{"compound": "CaGeO3 wollastonite", "space_group": "P-1", "system": "N on O's site, site 2i at 0.26 0.32 0.27, in the growth that favours it most", "method": "r²SCAN with HSE06 band edges", "defect formation energy with EF halfway between the VBM and CBM [eV]": 2.90}
{"compound": "C₄O₂Te₄", "space_group": "P2₁/c", "method": "TASK", "calculated smallest direct gap [eV]": 2.436}
{"compound": "Hf₃Co₆P₅", "space_group": "Pmmn", "method": "r2SCAN", "density of states at the Fermi level with spin-orbit coupling [per eV per atom]": 0.46, "spin-orbit-corrected cohesive energy E_coh [eV per atom]": 5.37}
{"compound": "WVSiGe3", "space_group": "Amm2", "method": "PET-OMAD-S (machine-learned potential)", "formation energy from the elements [eV per atom]": -0.2}
{"compound": "In₃SbTe₃", "space_group": "Cm", "system": "temperature: 300", "method": "r²SCAN+rVV10", "LTC in the direction of easiest heat flow at 300 K from the phonon Boltzmann equation at the r2SCAN level [W/(m·K)]": 2.59, "average LTC at 300 K excluding isotope scattering, from r2SCAN Boltzmann transport calculations [W/(m·K)]": 1.70, "r2SCAN BTE 4ph share of heat-carrying phonon scattering at T = 300 K [%]": 29.7, "thermal-conductivity-weighted median phonon mean free path at 300 K from r2SCAN BTE calculations [nm]": 20.5, "κ_lat along the a axis at 300 K from the phonon Boltzmann equation in r2SCAN [W/(m·K)]": 1.27, "lattice contribution to the thermal conductivity along b at 300 K (Boltzmann transport, r2SCAN meta-GGA) [W/(m·K)]": 2.59}
{"compound": "SrSn₄", "space_group": "Cmcm", "method": "r2SCAN", "mean Bader atomic volume of strontium [Å3]": 19.8, "mean Bader atomic volume of tin [Å3]": 31.3}
{"compound": "YScIr", "space_group": "P-62m", "method": "r2SCAN", "spectral reflectance R(λ) at 450 nm [%]": 47, "spectral reflectance R(λ) at 550 nm [%]": 41, "spectral reflectance R(λ) at 633 nm [%]": 50, "spectral reflectance R(λ) at 650 nm [%]": 50}
{"compound": "Sc₈InAl₂", "space_group": "Immm", "method": "r2SCAN", "Al quadrupolar coupling constant CQ (absolute value) [MHz]": 5.73, "highest nuclear quadrupole resonance frequency of aluminum [MHz]": 1.54}
{"compound": "non-crystalline La₀.₅Hf₀.₂₉Zr₀.₂₁O₁.₇₅", "method": "r2SCAN", "remark": "a learned potential made the glass", "dielectric constant κ (static)": 23.8}
{"compound": "CdSiAsP", "space_group": "I2₁2₁2₁", "method": "r2SCAN", "Fröhlich coupling constant α for electrons": 0.218, "polaron binding energy E_pol (electron) [meV]": 7.4, "electron-polaron mass m_pol [m_e]": 0.32, "Fröhlich α (holes)": 0.217, "hole polaron binding energy [meV]": 7.3, "effective mass of the hole polaron [m_e]": 0.28}
{"compound": "In3SeS3", "space_group": "I-43m", "system": "(210) surface", "method": "r2SCAN", "surface energy σ [J/m²]": 0.3}
{"compound": "CsRb₂SbCl₆", "space_group": "R3", "method": "r²SCAN+rVV10", "energy separation between the two highest valence bands [eV]": 1.18}
{"compound": "HoZn₅", "space_group": "P6₃/mmc", "method": "r2SCAN", "mean atomic volume [Å³ per atom]": 16}
{"compound": "Sc6PdIn5", "space_group": "Cmmm", "method": "r2SCAN", "electron occupation of the 3d subshell per scandium atom": 1.8, "centroid of the occupied Sc 3d PDOS (EF = 0) [eV]": -1.50, "electron occupation of the 4d subshell per palladium atom": 9.3, "centroid of the occupied Pd 4d PDOS (EF = 0) [eV]": -3.13, "electron occupation of the 5s subshell per indium atom": 1.2, "centroid of the occupied In 5s PDOS (EF = 0) [eV]": -5.91}
{"compound": "NpNiSi₃", "space_group": "I4mm", "method": "r2SCAN", "density of states at the Fermi level with spin-orbit coupling [per eV per atom]": 0.32}
{"compound": "HfZr₂Ni₃PdAs₄", "space_group": "Pm", "method": "r2SCAN", "mean atomic volume [Å³ per atom]": 17}
{"compound": "Ca₃MgCu₃", "space_group": "Cmcm", "method": "r2SCAN", "mean Bader atomic volume of calcium [Å3]": 16.1, "mean Bader atomic volume of magnesium [Å3]": 15.0, "mean Bader atomic volume of copper [Å3]": 32.9}
{"compound": "Ti₃NbZn₈", "space_group": "P3m1", "method": "r2SCAN", "modulus of rigidity [GPa]": 79.9, "tensile modulus [GPa]": 198, "Poisson ratio": 0.24, "crystallographic density Dx [g/cm^3]": 7.12, "bulk modulus B [GPa]": 127, "universal anisotropy index (5G_V/GR + KV/KR − 6)": 0.01}
{"compound": "MnP-type rhodium germanide", "method": "r2SCAN", "unscreened plasma frequency [eV]": 4.2, "root-mean-square Fermi velocity [×10⁶ m/s]": 0.47, "sum of the spin-up and spin-down DOS at the Fermi energy [per eV per atom]": 0.45, "electron-phonon coupling parameter λep": 0.63, "electron–phonon transport coupling constant λtr": 0.66, "phonon energy at 50% of the integrated transport EPC strength λtr [meV]": 9.9}
{"compound": "LiYCu2P2", "space_group": "P-3m1", "method": "r²SCAN with spin–orbit coupling", "remark": "The undoped crystal's own electrons and holes change the coefficient by 10 μV/K or more up to 10²⁰ per cm³ at 300 K, up to 10²¹ at 600 K and up to 10²¹ at 900 K, and the second set's often at heavier doping and lower temperature too. Those values, of which some even have their sign reversed, hang on the overlap, and on giving electrons and holes the same relaxation time. r2SCAN can close a real gap. HSE06 gives these bands no gap", "ratio of a-axis electrical conductivity to relaxation time at 300 K without doping [×10¹⁸ per Ω m s]": 63, "ratio of a-axis electrical conductivity to relaxation time at 600 K without doping [×10¹⁸ per Ω m s]": 65, "ratio of a-axis electrical conductivity to relaxation time at 900 K without doping [×10¹⁸ per Ω m s]": 68, "intrinsic c-axis conductivity normalised by the relaxation time τ at 300 K [×10¹⁸ per Ω m s]": 76, "intrinsic c-axis conductivity normalised by the relaxation time τ at 600 K [×10¹⁸ per Ω m s]": 78, "intrinsic c-axis conductivity normalised by the relaxation time τ at 900 K [×10¹⁸ per Ω m s]": 81}
{"compound": "MgAgAs", "space_group": "Pnma", "method": "r²SCAN+rVV10", "bulk modulus B [GPa]": 78}
{"compound": "warwickite MgScO(BO₃)", "system": "temperature: 600 K", "method": "r2SCAN", "median phonon MFP for thermal transport [nm]": 8.0, "median group velocity of heat-carrying phonons [km s⁻¹]": 4.0, "median phonon lifetime (heat-carrying modes) [ps]": 1.8}
{"compound": "Ga₂AlN₂Sb", "space_group": "P3m1", "method": "r2SCAN", "formation energy from the elements [eV per atom]": -0.5}
{"compound": "Zn3BeSe4", "space_group": "P-43m", "system": "(331) surface", "method": "r2SCAN", "surface energy σ [J/m²]": 0.6}
{"compound": "La₁₁Y₅O₂₄", "space_group": "C2", "method": "r²SCAN shifted to the HSE06 gap", "refractive index extrapolated to infinite wavelength": 1.93, "optical dielectric constant": 3.73, "refractive index at 589 nm": 1.97, "long-wavelength Δn": 0.002, "birefringence (λ = 589 nm)": 0.003, "constringence": 38}
{"compound": "non-crystalline Te₀.₅₉Sb₀.₂₁Ge₀.₁Se₀.₁", "method": "r²SCAN+rVV10", "remark": "a learned potential made the glass; this method failed its lab check; its conductivities tend to be low", "Allen-Feldman thermal conductivity at 600 K [W/(m·K)]": 0.151}
{"compound": "Fe₅Ga₃Ge₂", "space_group": "Cmcm", "method": "r2SCAN", "first-neighbor distance r(Fe–Ga) [Å]": 2.43, "first-neighbor distance r(Fe–Ge) [Å]": 2.47}
{"compound": "Ce₂AcCuN₄", "space_group": "Cmcm", "method": "r2SCAN", "conduction-band density-of-states effective mass [m_e]": 9.3, "NC (300 K) [per cm³]": 7.2e+20, "energy distance from the lowest conduction band to the next [eV]": 0.00, "hole effective mass [m_e]": 2.8, "valence-band density-of-states effective mass [m_e]": 6.7, "hole effective density of states (Nv) at 300 K [per cm³]": 4.4e+20}
{"compound": "HfTaC", "space_group": "R-3m", "method": "r2SCAN", "crystallographic density Dx [g/cm^3]": 13.77, "atomisation energy per atom [eV per atom]": 8.00, "total density of states (TDOS) at EF [per eV per atom]": 0.393}
{"compound": "hcp cadmium", "system": "at 6 GPa", "method": "r2SCAN", "remark": "doubtful: the k-mesh, or the interpolation on it, may be too coarse", "ρ0λ within the basal plane [10⁻¹⁶ Ω m²]": 12.66, "c-axis resistivity–mean free path product [10⁻¹⁶ Ω m²]": 7.751}
{"compound": "Nb₂Fe₃Co", "space_group": "P6₃/mmc", "system": "at 12 GPa", "method": "GAM", "remark": "doubtful", "mean atomic volume [Å³ per atom]": 13}
{"compound": "Cu₂AuGeS₄", "space_group": "I-42m", "method": "r2SCAN", "reflectance trough wavelength [nm]": 470, "R_min at the reflectivity dip [%]": 21}